First-principles data

[DFT (PBEsol)] B1 Na1 Pd3 in P6/mmm: unit-cell volume = 144.8 Å³, number of formula units Z = 2, volume per atom = 14.48 Å³
[HSE06 hybrid DFT] MoBO3 in C2/c: unit-cell volume = 348.4 Å³, number of formula units Z = 8